the Mg2CdAs2 (11-20) surface in P6_3mc was studied in r²SCAN, where its surface energy σ equals 0.52 J/m2.
Within r²SCAN, the Al2BiP (110) surface in I-42d is found to have a surface energy σ of 0.66 J/m2.
Within r2SCAN+rVV10, the MnRh3 (111) surface in Pm-3m is found to have a surface energy σ of 2.38 J/m2.
the TaV2W2Si10 (001) surface in C2 was studied in r²SCAN, where its surface energy σ equals 2.25 J/m2.